Simulation summary

According to MS1, orthorhombic Ti2Mg2SrO7 (space group Imm2) has a volume of the conventional unit cell (24 atoms) of 267.1 Å³ and a volume per atom of 11.13 Å³. According to LAK, CsCl-type CuTi has a conventional cell volume (2 atoms) of 29.84 Å³ and a volume per atom of 14.92 Å³.